First-principles data

* Nb (110)/CaTiO₃ (001): r2SCAN+rVV10 with HSE06 band edges electron barrier 0.01 eV
* hexagonal YCu₅ (0001) deposited on tetragonal InGaAs₂ (001) [zincblende (100)]: r2SCAN+rVV10 with HSE06 band edges (remark: this method failed a lab check: a barrier's change between two metals on one substrate) electron barrier 0.37 eV, hole barrier 0.19 eV
* Cmcm ScGe(111) on P63/mmc BN(0001): r2SCAN+rVV10 with HSE06 band edges (remark: this method failed a lab check: a barrier's change between two metals on one substrate) electron barrier 2.71 eV, hole barrier 2.80 eV
* a-Sr₀.₇Ta₀.₃O₁.₄₅/GaN interface: r2SCAN with hybrid band edges (remark: a learned potential made the glass; this method failed a lab check: barrier for electrons) electron barrier 1.515 eV